First-principles data

MnMoNb4 (P4/mmm) by r2SCAN -> reflectance at 450 nm 61 %, reflectance at 550 nm 62 %, reflectance at 633 nm 63 %, reflectance at 650 nm 63 %
Ba5LaS6 (C2/m) by r2SCAN+rVV10 -> reflectance at 450 nm 15 %, reflectance at 550 nm 11 %, reflectance at 633 nm 8 %, reflectance at 650 nm 8 %
Zr5Te (C2/m) by r2SCAN -> reflectance at 450 nm 52 %, reflectance at 550 nm 56 %, reflectance at 633 nm 60 %, reflectance at 650 nm 60 %
Ta3WMo2 (P4/mmm) by r2SCAN -> reflectance at 450 nm 49 %, reflectance at 550 nm 49 %, reflectance at 633 nm 54 %, reflectance at 650 nm 55 %
AuAgHf2 (Pmma) by r2SCAN -> reflectance at 450 nm 57 %, reflectance at 550 nm 49 %, reflectance at 633 nm 49 %, reflectance at 650 nm 50 %
AlAgCu2 (Pmmn) by r2SCAN -> reflectance at 450 nm 30 %, reflectance at 550 nm 74 %, reflectance at 633 nm 86 %, reflectance at 650 nm 87 %
Ga4Pt3ScLa2 (P-4m2) by r2SCAN -> reflectance at 450 nm 47 %, reflectance at 550 nm 51 %, reflectance at 633 nm 59 %, reflectance at 650 nm 58 %
Ca4PdIn3 (P4/mmm) by r2SCAN -> reflectance at 450 nm 47 %, reflectance at 550 nm 60 %, reflectance at 633 nm 69 %, reflectance at 650 nm 69 %
SnInMo (Fddd) by r2SCAN -> reflectance at 450 nm 47 %, reflectance at 550 nm 46 %, reflectance at 633 nm 47 %, reflectance at 650 nm 47 %
Mg4Ag3 (R-3) by r2SCAN -> reflectance at 450 nm 82 %, reflectance at 550 nm 82 %, reflectance at 633 nm 74 %, reflectance at 650 nm 72 %
Ni7Er3B2 (P6_3/mmc) by r2SCAN -> reflectance at 450 nm 54 %, reflectance at 550 nm 55 %, reflectance at 633 nm 60 %, reflectance at 650 nm 60 %
ZrLi2As2 (P-3m1) by r2SCAN -> reflectance at 450 nm 24 %, reflectance at 550 nm 44 %, reflectance at 633 nm 47 %, reflectance at 650 nm 46 %